Computed values

Calculations on the neutral point defect B_i in MoWZrN2 (Cc, No. 9) (30-atom simulation cell) with HISS yield an electronic DOS in a window of about ±0.4 eV centered on the Fermi energy of 0.247 states/eV per atom.
With LDA, we obtain for the point defect Ge_As in Mn2VAs (Fm-3m, No. 225) (substituted fraction x = 1/8) an electronic DOS in a window of about ±0.4 eV centered on the Fermi energy of 0.617 states/eV per atom.
With HISS, we obtain for the point defect B_C in tetragonal yttrium dicarbide (I4/mmm, No. 139) (substituted fraction x = 1/16) an electronic DOS in a window of about ±0.4 eV centered on the Fermi energy of 0.213 states/eV per atom.
With HSE12, we obtain for ZrRu6P4 (P-6m2) an electronic DOS in a window of about ±0.4 eV centered on the Fermi energy of 0.240 states/eV per atom.
Calculations on ordered Cr3Sn0.5Si0.5 (R-3, No. 148) with HSEsol yield an electronic DOS in a window of about ±0.4 eV centered on the Fermi energy of 0.616 states/eV per atom.
With PBEsol, we obtain for ScBaP (P4/nmm, No. 129) an electronic DOS in a window of about ±0.4 eV centered on the Fermi energy of 1.042 states/eV per atom.
Calculations on Pd7Ta6 (R-3m, No. 166) (fixed Ta6Ni7 cell) with HSE06 yield an electronic DOS in a window of about ±0.4 eV centered on the Fermi energy of 0.658 states/eV per atom.
Calculations on Cu2AgAlNi12 (P-1, No. 2) (biaxially strained by +1.5% in the (010) plane) with PBEsol yield an electronic DOS in a window of about ±0.4 eV centered on the Fermi energy of 1.325 states/eV per atom, a near-EF spin polarization of -41.59 %, a largest atomic spin magnetic moment of 0.486 μ_B, an energy difference ΔE with respect to the unstrained lattice of 3.908 meV atom⁻¹ and a mean biaxial stress (tension positive) of 3.645 GPa.
With HSE06+D3(BJ), we obtain for Sn3Hf2Te10 (P-3m1, No. 164) an electronic DOS in a window of about ±0.4 eV centered on the Fermi energy of 0.188 states/eV per atom.
Calculations on the point defect Ta_Hf in CuTiHf (P4/mmm, No. 123) (substituted fraction x = 1/8) with HSE06 yield an electronic DOS in a window of about ±0.4 eV centered on the Fermi energy of 0.463 states/eV per atom.
Calculations on the point defect Ni_Fe in FeZr5Sb3 (P6_3/mcm, No. 193) (substituted fraction x = 1/4) with HSE06 yield an electronic DOS in a window of about ±0.4 eV centered on the Fermi energy of 0.499 states/eV per atom, a near-EF spin polarization of 3.85 %, a net μ_spin per cell of 6.085 μ_B and a largest atomic spin magnetic moment of 2.875 μ_B.
Calculations on the neutral point defect C_N in MoNbCN (P-6m2, No. 187) (32-atom simulation cell) with HSE06 yield an electronic DOS in a window of about ±0.4 eV centered on the Fermi energy of 0.305 states/eV per atom.